{"compound": "Na2HgSnS4", "space_group": "I-4", "method": "r²SCAN", "volume of the unit cell [Å³]": 431.4, "number of atoms in the cell": 16, "volume per atom [Å³]": 26.96}
{"compound": "Ba2PbSnO6", "space_group": "Fm-3m, no. 225", "method": "r²SCAN", "volume of the unit cell (Z = 4) [Å³]": 596.9}
{"compound": "KUF6", "space_group": "R-3, no. 148", "method": "SevenNet-l3i5 (machine-learned potential)", "volume of the unit cell (hexagonal axes, Z = 3) [Å³]": 435.6, "volume per atom [Å³]": 18.15}
{"compound": "LaRuIrGa2", "space_group": "I-4m2", "method": "PBEsol", "volume of the unit cell (10 atoms) [Å³]": 183.6}
{"compound": "ZrSe5", "space_group": "Cmcm, no. 63", "method": "SCAN+rVV10", "volume of the unit cell [Å³]": 631.6, "number of atoms in the cell": 24}
{"compound": "Cs3AsO4", "space_group": "Cm, no. 8", "method": "r²SCAN", "volume of the unit cell [Å³]": 384.3, "number of formula units Z": 2, "volume per atom [Å³]": 24.02}
{"compound": "YNi4In", "space_group": "F-43m", "method": "r²SCAN", "volume of the unit cell [Å³]": 341.3, "number of atoms in the cell": 24}
{"compound": "Nb4Se3", "space_group": "R-3m", "method": "PBEsol", "volume of the unit cell (hexagonal axes) [Å³]": 375.7, "number of formula units Z": 3}
{"compound": "Pt5AgSe", "space_group": "P4/mmm, no. 123", "method": "HSE06", "volume of the unit cell (7 atoms) [Å³]": 114.0, "volume per atom [Å³]": 16.28}
{"compound": "η2-AlCu", "space_group": "C2/m", "method": "PBE", "volume of the unit cell [Å³]": 284.7, "number of formula units Z": 10, "volume per atom [Å³]": 14.23}
{"compound": "B2P3", "space_group": "Cmc21, no. 36", "method": "r2SCAN+rVV10", "volume of the unit cell (Z = 8) [Å³]": 532.0, "volume per atom [Å³]": 13.30}
{"compound": "AlIn3Sb4", "space_group": "P-43m, no. 215", "method": "r²SCAN", "volume of the unit cell [Å³]": 269.4, "number of formula units Z": 1}
{"compound": "BaZnTe2O7", "space_group": "Ama2, no. 40", "method": "r²SCAN", "volume of the unit cell (Z = 4) [Å³]": 627.0}
{"compound": "InVSe4", "space_group": "Pmn21, no. 31", "method": "PBE+D3(BJ)", "volume of the unit cell [Å³]": 263.7, "number of formula units Z": 2}
{"compound": "Fe3AlB", "space_group": "Pm-3m, no. 221", "method": "PET-OMat-S (machine-learned potential)", "volume of the unit cell (Z = 1) [Å³]": 55.06, "volume per atom [Å³]": 11.01}
{"compound": "CaPbSe2", "space_group": "P4/mmm", "method": "PET-OMat-S (machine-learned potential)", "volume of the unit cell (4 atoms) [Å³]": 113.7, "volume per atom [Å³]": 28.42}